Compound  Symmetry  Method  Result
Mo(OH)3  R3c  r²SCAN+U+rVV10  unit-cell volume (hexagonal axes) 361.6 Å³; number of formula units Z 6
NiGe2  Cmce  PBEsol  unit-cell volume (Z = 8) 352.6 Å³
GaAl2C  R-3m  PBEsol  unit-cell volume (hexagonal axes, Z = 3) 174.6 Å³
WC-type NbN  P-6m2  PBEsol  unit-cell volume 21.29 Å³; number of formula units Z 1
Ba2LiIn7  P-4m2  PBEsol  unit-cell volume (Z = 1) 284.4 Å³
MnFe2P3  Pnma  r2SCAN  unit-cell volume 280.1 Å³; number of atoms in the cell 24
BaCuSbSe3  P2_1/m  HSE06  unit-cell volume 327.7 Å³; number of formula units Z 2
Y2AlAg  Fm-3m  optPBE-vdW  unit-cell volume (16 atoms) 389.8 Å³
MnPt2Cu6  C2/m  r2SCAN  unit-cell volume (18 atoms) 228.8 Å³
In4Bi  C2/m  PBEsol  unit-cell volume (10 atoms) 270.0 Å³
La2Ni3PdAu3  Cm  PBEsol  unit-cell volume 313.8 Å³; number of formula units Z 2; volume per atom 17.43 Å³
Pb2ThGe2O8  P3  r2SCAN  unit-cell volume 631.8 Å³; number of formula units Z 3